Calculated properties

* pyrite-type GeO2, wavelength: 248, thickness: 2000, diameter: 50, bias: 3, gap: HSE06, bands: semilocal, electron mobility: 190: AMSET (on r²SCAN's bands) (remark: with an input set by hand) hole mobility in the photodiode 10.8 cm² V⁻¹ s⁻¹